Computed values

Formula & Symmetry & Case & Method & Result \\
\hline
PdFeTi₂ & P4/mmm & - & r²SCAN & AFM–PM transition temperature T_N 786 K; T_MF 1070 K; Weiss temperature 937 K; spin-wave bandwidth 392 meV \\
Zn₂GeF₆ & P3̄1m & hole carriers & HSE06 with spin–orbit coupling & thermopower S with 1e+18 carriers/cm³ at 300 K 565 μV K⁻¹; thermopower S with 1e+19 carriers/cm³ at 300 K 368 μV K⁻¹; thermopower S with 1e+20 carriers/cm³ at 300 K 182 μV K⁻¹; thermopower S with 1e+21 carriers/cm³ at 300 K 58 μV K⁻¹ \\